formula, space group, functional, linear specific heat coefficient γ [mJ/(mol K²)]
TiFe2Al5, I4/mmm, PBEsol+DMFT, 103.44